First-principles data

compound; space group; case; functional; remark; result; experimental value
hexagonal diamond Si; -; substitutional In atom; HSE; -; "transition level above valence band (0/-1) 0.04 eV; transition level below conduction band (0/-1) 0.93 eV"; Si (Fd-3m): defect level above the valence band 156.9 meV (for In, acceptor, substitutional, optical, limit of p3/2 line series, low temperature, infrared absorption), defect level above the valence band 0.16 eV (for In, deep acceptor)
CdSnP₂ chalcopyrite; -; -; r2SCAN+rVV10; -; "density 4.82 g/cm³; energy above competing phases -31 meV/atom; cohesive energy 3.14 eV/atom"; density 4.853 g/cm³ (chalcopyrite, X-ray)
BaAu₂SnSe₄; I222, no. 23; -; r2SCAN and r2SCAN+rVV10; signs depend on the cell's orientation; "Pockels coefficient (r41) 5.02 pm/V; Pockels coefficient (r52) 3.91 pm/V; Pockels coefficient (r63) 1.79 pm/V"; -
Zr₄Co₃Si; Pm, no. 6; -; r²SCAN; -; "nearest neighbours (Co–Si) 2.49 Å; nearest neighbours (Zr–Co) 2.61 Å"; -
Rb₄Te₃S₃; P1, no. 1; -; r2SCAN+rVV10; -; "shear modulus 11 GPa; Young's modulus 27 GPa"; -
ScMgAu2Al2; P-3m1; -; r²SCAN; -; "interband ε2 (0.5 eV) 55; interband ε2 (0.75 eV) 29; interband ε2 (1 eV) 15; interband ε2 (1.25 eV) 13; interband ε2 (1.5 eV) 17; interband ε2 (2 eV) 16"; -
La3Ag3In; P-1; -; r²SCAN; -; density of states within about 0.4 eV of the Fermi level 0.990 states/eV per atom; -
Mg7SiN6; Ibam; -; r²SCAN; -; "highest phonon frequency 921 cm-1; highest longitudinal phonon frequency at gamma 921 cm-1; mean phonon frequency 414 cm-1; Debye temperature of the mean phonon frequency 794 K; widest phonon gap 125 cm-1; zero point energy 77.0 meV/atom"; -
C₁₀H₂₆Co₃N₄O₂₀P₄; P1̄, no. 2; -; r2SCAN+U+rVV10; -; "other spins edge below the valence band top 0.00 eV; other spins edge above the conduction band bottom 0.04 eV"; -
Y₃SiN; Pm3̄m, no. 221; -; r²SCAN; -; volume 20.7 Å³ per atom; -
Y₄FeGa₆Ge₆; Im3̄m, no. 229; -; r²SCAN; -; "shear modulus 37.8 GPa; Young's modulus 98.1 GPa; Poisson ratio 0.30; density 6.62 g/cm³; hydrostatic bulk modulus 81.2 GPa; universal anisotropy index 0.16"; -
PbSe3; P21/m; electrons; HSE06 + spin-orbit coupling; -; highest power factor over relaxation time (900 K) 38 ×10¹⁰ W/(m K² s); -